First-principles data

| Compound | Symmetry | Theory | Result |
|---|---|---|---|
| In2PSb | No. 160 | GGA-PBEsol | cell volume (hexagonal axes, 24 atoms) 715.9 Å³; volume per atom 29.83 Å³ |
| Y3Mn2Fe7 | No. 166 | r2SCAN meta-GGA | cell volume (hexagonal axes) 589.0 Å³; number of formula units Z 3 |